Computed values

Zn3Ag4 (I4/mmm) by r²SCAN => single-crystal elastic constant C11 152 GPa, single-crystal elastic constant C12 69.0 GPa, single-crystal elastic constant C13 97.0 GPa, single-crystal elastic constant C33 109 GPa, single-crystal elastic constant C44 51.5 GPa, single-crystal elastic constant C66 26.9 GPa
Al4RhMn3 (P2/m) by r²SCAN => single-crystal elastic constant C44 108 GPa, single-crystal elastic constant C55 17.7 GPa, single-crystal elastic constant C66 114 GPa, single-crystal elastic constant C15 20.3 GPa, single-crystal elastic constant C25 -6.7 GPa, single-crystal elastic constant C35 2.0 GPa
BiCa2SbO6 (R-3) by r²SCAN => single-crystal elastic constant C15 -12.8 GPa
AlRh4Si3 (R3) by r²SCAN => single-crystal elastic constant C11 344 GPa, single-crystal elastic constant C12 172 GPa, single-crystal elastic constant C13 154 GPa, single-crystal elastic constant C33 311 GPa, single-crystal elastic constant C44 85.2 GPa, single-crystal elastic constant C14 -10.0 GPa
MoW3 (P2/m) by r²SCAN => single-crystal elastic constant C44 152 GPa, single-crystal elastic constant C55 161 GPa, single-crystal elastic constant C66 161 GPa, single-crystal elastic constant C15 -0.3 GPa, single-crystal elastic constant C25 16.4 GPa, single-crystal elastic constant C35 -15.4 GPa
Y2CdGe2 (P4/mbm) by r²SCAN => single-crystal elastic constant C11 120 GPa, single-crystal elastic constant C12 56.4 GPa, single-crystal elastic constant C13 58.3 GPa, single-crystal elastic constant C33 139 GPa, single-crystal elastic constant C44 74.3 GPa, single-crystal elastic constant C66 60.3 GPa
BaMg3Al2 (C2/m) by r²SCAN => single-crystal elastic constant C46 -0.3 GPa
Ga2Pt2PdY (P-3m1) by r²SCAN => single-crystal elastic constant C11 254 GPa, single-crystal elastic constant C12 129 GPa, single-crystal elastic constant C13 99.2 GPa, single-crystal elastic constant C33 138 GPa, single-crystal elastic constant C44 48.3 GPa, single-crystal elastic constant C14 17.9 GPa